Task: estimate the DFT-LDA result for Li$_4$GeS$_2$O$_2$ in Cmcm.
Answer: conventional cell volume 486.4 Å³ and number of formula units Z 4

Task: estimate the DFT (PBEsol) result for Ti3W3CN5 in P3m1.
Answer: conventional cell volume (Z = 1) 116.9 Å³ and volume per atom 9.739 Å³

Task: estimate the DFT (PBEsol) result for Cs$_3$RbBr$_2$I$_2$ in I4mm.
Answer: conventional cell volume 656.7 Å³ and number of formula units Z 2

Q: What does r2SCAN0 give for Be$_4$(BO$_4$)(PO$_4$) in R3?
A: The conventional cell volume (hexagonal axes, Z = 9) is 1013 Å³.